DFT results

TiNbMnFe (space group F-43m)
functional: r2SCAN
small-sphere absorption in water over the 400–700 nm range: 6.8 μm²/μm³
small-sphere absorption in water over the 700–1350 nm range: 2.5 μm²/μm³

Nb3V8Sb (space group P3m1)
functional: r2SCAN
small-sphere absorption in water over the 400–700 nm range: 9.9 μm²/μm³
small-sphere absorption in water over the 700–1350 nm range: 3.4 μm²/μm³

Ca2RhB10 (space group Pbam)
functional: r2SCAN
small-sphere absorption in water over the 400–700 nm range: 16 μm²/μm³
small-sphere absorption in water over the 700–1350 nm range: 8.9 μm²/μm³

Mo4GaSnC2 (space group P-6m2)
functional: r2SCAN
small-sphere absorption in water over the 400–700 nm range: 14 μm²/μm³
small-sphere absorption in water over the 700–1350 nm range: 4.5 μm²/μm³

Ca5Cu2Au (space group I4/mcm)
functional: r2SCAN
small-sphere absorption in water over the 400–700 nm range: 47 μm²/μm³
small-sphere absorption in water over the 700–1350 nm range: 4.8 μm²/μm³

NiCu3 (space group Pm-3m)
functional: r2SCAN
small-sphere absorption in water over the 400–700 nm range: 18 μm²/μm³
small-sphere absorption in water over the 700–1350 nm range: 4.7 μm²/μm³

AuSbO3 (space group C2/m)
functional: r2SCAN
small-sphere absorption in water over the 400–700 nm range: 0.67 μm²/μm³
small-sphere absorption in water over the 700–1350 nm range: 0.26 μm²/μm³

BaRhIrGa2 (space group I-4m2)
functional: r2SCAN
small-sphere absorption in water over the 400–700 nm range: 19 μm²/μm³
small-sphere absorption in water over the 700–1350 nm range: 5.6 μm²/μm³

Pd7SbP2 (space group I4/mmm)
functional: r2SCAN
small-sphere absorption in water over the 400–700 nm range: 20 μm²/μm³
small-sphere absorption in water over the 700–1350 nm range: 6.1 μm²/μm³

La2Ni3Si6 (space group Cmmm)
functional: r2SCAN
small-sphere absorption in water over the 400–700 nm range: 14 μm²/μm³
small-sphere absorption in water over the 700–1350 nm range: 6.1 μm²/μm³

Ba2AuBi5 (space group I4mm)
functional: r2SCAN+rVV10
small-sphere absorption in water over the 400–700 nm range: 22 μm²/μm³
small-sphere absorption in water over the 700–1350 nm range: 4.9 μm²/μm³

La3RuAg2 (space group Immm)
functional: r2SCAN
small-sphere absorption in water over the 400–700 nm range: 17 μm²/μm³
small-sphere absorption in water over the 700–1350 nm range: 5.5 μm²/μm³